Calculated properties

Within DFT-HSE06, the (010) surface of Cs2Al2P2S (C2/m, monoclinic) (t_film = 9.9 Å) is found to have an E_vac − E_VBM of 4.0 eV. Within DFT-r2SCAN, the (110) surface of chalcopyrite ZnGeP2 is found to have an E_vac − E_VBM of 5.5 eV. The (10-1) surface of AgSCN (C2/c) (ending in half a plane of Ag2N2 over C, from the bulk band edges) was studied in DFT-HSE06, where its E_vac − E_VBM equals 6.2 eV. Within DFT-r2SCAN, the (100) surface of B20 RuGe (Ru termination above Ge, from the bulk band edges) is found to have an E_vac − E_VBM of 4.7 eV.